Compound & Symmetry & Method & Calculated energy gap [eV] \\
\hline
CuMg$_2$Co$_3$O$_8$ (copper magnesium cobalt oxide) & R3m & DFT-HSE06 & 1.13 \\